Calculated properties

Ga3ZnTa2 [R-3m] was studied in rev-vdW-DF2, where its cell volume V (hexagonal axes) equals 272.6 Å³ and its number of formula units Z equals 3.

Within GGA-PBE, fcc Ni is found to have a conventional cell volume (4 atoms) of 43.52 Å³.

Within GGA-PBE, MoWN2 [P3m1] is found to have a volume of the conventional unit cell of 81.68 Å³, a number of atoms in the cell of 8 and a volume per atom of 10.21 Å³.

Within GGA-PBE, Al3Ni [Pnma] is found to have a unit-cell volume (Z = 4) of 235.7 Å³.